Within r²SCAN, Sn3Pb2Si3 in P3m1 is found to have a cell volume of 243.6 Å³ and a number of atoms in the cell of 8.
Within r²SCAN, Na2O in Fm-3m is found to have a cell volume of 166.1 Å³, a number of formula units Z of 4 and a volume per atom of 13.84 Å³.
Au2Se in No. 129 was studied in r²SCAN+rVV10, where its cell volume (Z = 2) equals 143.9 Å³.
Cr(OH)2F·H2O in No. 4 was studied in r²SCAN+U+rVV10, where its cell volume (Z = 2) equals 148.5 Å³.
Within r²SCAN, Sc4RuIr3 in No. 139 is found to have a cell volume of 263.2 Å³ and a number of formula units Z of 2.
MgAuO2 in No. 65 was studied in SevenNet-0 (machine-learned potential), where its cell volume (Z = 4) equals 200.6 Å³ and its volume per atom equals 12.54 Å³.
MgMn6Ga2Ge4 in P6/mmm was studied in r²SCAN, where its cell volume (Z = 1) equals 196.3 Å³.
Within LDA, GeSb2Te4 in No. 119 is found to have a cell volume of 427.6 Å³ and a number of atoms in the cell of 14.
Within r²SCAN, HfNi4P2 in P42/mnm is found to have a cell volume of 166.8 Å³ and a number of atoms in the cell of 14.
KAgPdBr6 in No. 146 was studied in r²SCAN+rVV10, where its cell volume (hexagonal axes, 27 atoms) equals 737.1 Å³ and its volume per atom equals 27.30 Å³.
MnCr2O5 in C2/c was studied in r²SCAN+U, where its cell volume equals 313.0 Å³ and its number of atoms in the cell equals 32.
Within rev-vdW-DF2, B6N5As in No. 155 is found to have a cell volume (hexagonal axes, 36 atoms) of 366.4 Å³.
Pb5STeSe3 in No. 44 was studied in SevenNet-l3i5 (machine-learned potential), where its cell volume equals 610.1 Å³ and its number of formula units Z equals 2.
Within r²SCAN+rVV10, In10Ga4Se21 in No. 159 is found to have a cell volume of 1906 Å³, a number of atoms in the cell of 70 and a volume per atom of 27.23 Å³.
Within GGA-PBE, Fe in No. 225 (remark: doubtful) is found to have a cell volume (4 atoms) of 41.06 Å³.
Within LDA, In4PAs2Sb in No. 111 is found to have a cell volume of 224.0 Å³ and a number of atoms in the cell of 8.
Sr2PtSn6 in No. 164 was studied in PET-MAD-S 1.6 (machine-learned potential), where its cell volume equals 244.4 Å³, its number of atoms in the cell equals 9 and its volume per atom equals 27.15 Å³.
Within GGA-PBEsol, Sn2Pb2SeTe3 in No. 8 is found to have a cell volume (16 atoms) of 495.5 Å³.
Zr2Si in No. 129 was studied in LDA, where its cell volume (6 atoms) equals 111.6 Å³ and its volume per atom equals 18.59 Å³.
Within GGA-PBE, CrRhO3 in No. 161 is found to have a cell volume (hexagonal axes, Z = 6) of 310.2 Å³ and a volume per atom of 10.34 Å³.
Within PET-OMat-S+D3(BJ) (machine-learned potential), SrAgAs in P63/mmc is found to have a cell volume of 145.1 Å³, a number of atoms in the cell of 6 and a volume per atom of 24.18 Å³.
CoPt4Ni2Cu in P4mm was studied in optPBE-vdW, where its cell volume (Z = 1) equals 109.8 Å³.
Within rSCAN, MgLa3Fe in No. 221 is found to have a cell volume (Z = 1) of 151.9 Å³.
hcp Mg was studied in EAM (force field), where its cell volume equals 45.56 Å³ and its number of atoms in the cell equals 2.
MnSb2O6 in No. 150 was studied in r²SCAN+U, where its cell volume equals 320.8 Å³, its number of atoms in the cell equals 27 and its volume per atom equals 11.88 Å³.
Within MACE-MPA-0 (machine-learned potential), Ca2LaZn2Ga2 in No. 166 is found to have a cell volume (hexagonal axes, Z = 3) of 547.9 Å³ and a volume per atom of 26.09 Å³.
Within MACE-MPA-0 (machine-learned potential), MnSe2 in Pa-3 is found to have a cell volume of 227.2 Å³, a number of formula units Z of 4 and a volume per atom of 18.93 Å³.
La2(CN2)3 in No. 12 was studied in r²SCAN, where its cell volume equals 390.3 Å³ and its number of atoms in the cell equals 22.
BaLaFeO4 in No. 107 was studied in GGA-PBEsol (remark: doubtful), where its cell volume equals 194.1 Å³, its number of atoms in the cell equals 14 and its volume per atom equals 13.87 Å³.
TaWC2 in No. 12 was studied in LDA, where its cell volume (Z = 4) equals 167.6 Å³ and its volume per atom equals 10.48 Å³.
Within LDA, ordered In0.5Al0.5N in No. 31 is found to have a cell volume (8 atoms) of 99.24 Å³.
Al6NP4As in No. 156 was studied in SevenNet-l3i5 (machine-learned potential), where its cell volume (12 atoms) equals 232.4 Å³.